DFT results

- monoclinic V3Ti2C4 (C2/m), isolated N impurity: r2SCAN ΔH_sol(N on C site) -2.58 eV, heat of solution of nitrogen on the carbon sublattice at the solubility limit 0.58 eV, ΔV per N-for-C substitution -1.1 Å³